DFT results

rhombohedral BaAu$_3$Si (R3m)
functional: DFT (r2SCAN)
principal EFG component V$_{zz}$ at the Ba site: -3.83 ×10²¹ V/m²
asymmetry parameter of the electric field gradient at Ba: 0.00
absolute value of the nuclear quadrupole coupling constant of barium: 21.8 MHz
highest-frequency Ba NQR line: 10.9 MHz
principal EFG component V$_{zz}$ at the Si site: 1.47 ×10²¹ V/m²
asymmetry parameter of the electric field gradient at Si: 0.00